First-principles data

| Compound | Space group | Method | Result |
|---|---|---|---|
| B1 lithium bromide | - | PBE | volume of the unit cell 167.6 Å³; number of formula units Z 4; volume per atom 20.95 Å³ |
| rhombohedral In3BP2As2 | R3m | PBE | volume of the unit cell (hexagonal axes, Z = 3) 578.9 Å³ |
| monoclinic FrPtTl | C2/m | r²SCAN | volume of the unit cell (Z = 4) 415.0 Å³; volume per atom 34.58 Å³ |
| ZrTiSe6 | Pm | LDA | volume of the unit cell (8 atoms) 169.6 Å³ |
| wadsleyite (Mg2SiO4) | Imma | r²SCAN | volume of the unit cell (56 atoms) 538.2 Å³ |
| cubic calcium fluoride | Fm-3m | PET-MAD-S 1.6+D3(BJ) (machine-learned potential) | volume of the unit cell (Z = 4) 160.3 Å³ |
| monoclinic Ca2AlTaO6 | P2_1/c | r²SCAN | volume of the unit cell (Z = 2) 221.0 Å³; volume per atom 11.05 Å³ |
| CsLuS2O8 | P-3m1 | SevenNet-0 (machine-learned potential) | volume of the unit cell (12 atoms) 224.2 Å³ |
| hexagonal Nb4InSiC2 | P-6m2 | r²SCAN | volume of the unit cell 119.0 Å³; number of atoms in the cell 8; volume per atom 14.88 Å³ |
| tetragonal Ti3Cr2 | I4/mmm | r²SCAN | volume of the unit cell (10 atoms) 146.6 Å³ |
| hexagonal Zr3Te4 | P6_3/m | r²SCAN | volume of the unit cell (Z = 2) 428.1 Å³ |
| hexagonal Mg2RhAs | P6_3/mmc | r²SCAN | volume of the unit cell 138.2 Å³; number of atoms in the cell 8; volume per atom 17.27 Å³ |
| trigonal Ga3BN2P2 | P3m1 | TM | volume of the unit cell (8 atoms) 108.1 Å³ |
| Rh2CdGa | P4/mmm | r²SCAN | volume of the unit cell 59.40 Å³; number of formula units Z 1 |
| hexagonal La6ZnCuAl6Si4 | P-62m | PBEsol | volume of the unit cell (Z = 1) 387.8 Å³ |
| hexagonal La2Zn2SiGe | P-6m2 | PBEsol | volume of the unit cell 132.2 Å³; number of formula units Z 1 |